## PbHgS2 (space group R3m)
PET-OMat-S (machine-learned potential) results
cell volume (hexagonal axes): 377.0 Å³
number of formula units Z: 3